We ran DFT-LDA on brucite-type H₂CdO₂ and found that its cell volume (5 atoms) is 46.07 Å³ and its volume per atom is 9.214 Å³.

When tetragonal BaMgSi (P4/nmm) is calculated with r2SCAN meta-GGA, the unit-cell volume is 169.5 Å³ and the number of formula units Z is 2.

We ran MACE-MPA-0 (machine-learned potential) on CsCl-type MgRh (Pm-3m) and found that its conventional cell volume (Z = 1) is 30.79 Å³.

We ran r²SCAN+rVV10 on triclinic C₁₅H₁₇NO₂ (P1̄) and found that its conventional cell volume (Z = 2) is 596.4 Å³ and its volume per atom is 8.520 Å³.

When rhombohedral Al4C3 (R-3m) is calculated with GGA-PBE, the cell volume (hexagonal axes) is 244.7 Å³ and the number of formula units Z is 3.

When tetragonal PdAg₂Au₉ (P4/mmm) is calculated with r2SCAN meta-GGA, the cell volume (Z = 1) is 206.8 Å³.

When stishovite (SiO₂) (P4₂/mnm) is calculated with r2SCAN meta-GGA, the unit-cell volume (6 atoms) is 46.74 Å³.

We ran r2SCAN meta-GGA on orthorhombic Ce₂CuScS₅ (Cmc2₁) and found that its conventional cell volume is 744.1 Å³ and its number of atoms in the cell is 36.

When orthorhombic CoNiCuAl₃ (Amm2) is calculated with HSE06 hybrid DFT, the volume of the conventional unit cell (Z = 2) is 148.8 Å³.

We ran rev-vdW-DF2 on monoclinic VTiSe₃Te (Pm) and found that its unit cell volume is 132.0 Å³ and its number of formula units Z is 1.

When monoclinic Ba₁₇PbCr₁₂S₃₆ (C2) is calculated with HSE06 hybrid DFT, the volume of the unit cell is 3117 Å³, the number of atoms in the cell is 132 and the volume per atom is 23.61 Å³.

When orthorhombic WFeB (Pnma) is calculated with r2SCAN meta-GGA, the cell volume (Z = 4) is 125.5 Å³.